Simulation summary

BaNiSn2 (Cmmm, orthorhombic); DFT-r2SCAN; unit cell volume (16 atoms) 422.4 Å³
TiCu2Ga (F-43m, cubic); DFT-PBEsol; volume of the unit cell (16 atoms) 210.5 Å³